First-principles data

We ran r²SCAN+rVV10 on amorphous Si64Al20Ti16 oxide (remark: a learned potential made the glass) and found that its mass per unit volume is 2.55 g/cc.